First-principles data

With PET-OMAD-S (machine-learned potential), we obtain for CaTiN2 in R-3m a unit cell volume (hexagonal axes) of 135.4 Å³, a number of atoms in the cell of 12 and a volume per atom of 11.28 Å³.
Calculations on LiCuCdSiSe$_{4}$ in Pc, no. 7 with r2SCAN+rVV10 yield a volume of the conventional unit cell (Z = 2) of 368.5 Å³ and a volume per atom of 23.03 Å³.
Calculations on In$_{2}$Al$_{2}$GaAs$_{5}$ in C2, no. 5 with vdW-DF yield a volume of the conventional unit cell of 546.9 Å³ and a number of formula units Z of 2.
Calculations on K$_{2}$Nb$_{3}$SbO$_{11}$ in C2, no. 5 with r2SCAN meta-GGA yield a cell volume V (34 atoms) of 425.3 Å³ and a volume per atom of 12.51 Å³.
With DFT (PBE), we obtain for HfCo$_{3}$P$_{2}$ in P6/mmm, no. 191 a unit-cell volume of 73.95 Å³ and a number of atoms in the cell of 6.
With DFT-LDA, we obtain for Li2TaSbN4 in C2/m a volume of the unit cell (Z = 2) of 167.4 Å³.
With DFT (PBEsol), we obtain for TaPO in P2$_{1}$/c, no. 14 a unit cell volume (12 atoms) of 167.2 Å³.
With r2SCAN meta-GGA, we obtain for Y$_{3}$Pd$_{8}$In in R3m, no. 160 a unit-cell volume (hexagonal axes, Z = 3) of 662.8 Å³.
With PET-OMat-S (machine-learned potential), we obtain for FeB-type titanium monosilicide in Pnma, no. 62 a unit cell volume of 119.6 Å³, a number of formula units Z of 4 and a volume per atom of 14.95 Å³.
Calculations on BaAg2SeTe in P3m1 with HSE06 hybrid DFT yield a unit cell volume of 145.9 Å³ and a number of atoms in the cell of 5.
With PET-OMat-S (machine-learned potential), we obtain for MgSc$_{3}$Ru$_{2}$ in P4/mmm, no. 123 a unit-cell volume (Z = 1) of 114.9 Å³ and a volume per atom of 19.15 Å³.
With optB88-vdW, we obtain for CaLaIr$_{2}$ in Fm$\bar{3}$m, no. 225 a volume of the conventional unit cell of 344.3 Å³ and a number of formula units Z of 4.
Calculations on BaZn2GaGe in I-4m2 with r2SCAN meta-GGA yield a volume of the unit cell (Z = 2) of 218.9 Å³.
With PET-OMat-S (machine-learned potential), we obtain for Ta$_{2}$NbVSi$_{2}$ in P3m1, no. 156 a conventional cell volume of 202.5 Å³ and a number of formula units Z of 2.
With GFN1-xTB (tight binding), we obtain for SnGe in Pmm2, no. 25 a volume of the conventional unit cell of 226.6 Å³ and a number of atoms in the cell of 8.
Calculations on Mo$_{2}$Si$_{3}$Ge in Amm2, no. 38 with DFT (PBEsol) yield a volume of the unit cell of 164.3 Å³, a number of formula units Z of 2 and a volume per atom of 13.69 Å³.
With DFT (PBEsol), we obtain for CuAg$_{2}$O in C2/m, no. 12 a unit cell volume of 213.2 Å³ and a number of atoms in the cell of 16.
With PET-OMAD-S (machine-learned potential), we obtain for zinc-blende gallium phosphide a cell volume V (8 atoms) of 160.8 Å³.
With r2SCAN meta-GGA, we obtain for ScAlF6 in P312 a cell volume V of 92.08 Å³ and a number of formula units Z of 1.
With DFT-LDA, we obtain for Tl$_{2}$CrF$_{6}$ in P$\bar{3}$m1, no. 164 a cell volume (Z = 1) of 124.1 Å³ and a volume per atom of 13.79 Å³.
With PET-OMat-S (machine-learned potential), we obtain for Au$_{3}$In$_{2}$Sn in R32, no. 155 a cell volume (hexagonal axes, 18 atoms) of 418.5 Å³.
Calculations on Ba4Zr4O11 in Amm2 with r2SCAN meta-GGA yield a unit-cell volume of 595.3 Å³ and a number of formula units Z of 2.
Calculations on Ag2ZnSiO4 in Pc with r2SCAN meta-GGA yield a unit cell volume of 207.6 Å³ and a number of atoms in the cell of 16.
With DFT (PBEsol), we obtain for CaTeSe2 in P4mm a unit cell volume of 106.0 Å³ and a number of atoms in the cell of 4.